ZrTaSi2 (space group Pmmm, orthorhombic) was studied in RPBE, where its conventional cell volume (4 atoms) equals 68.96 Å³ and its volume per atom equals 17.24 Å³.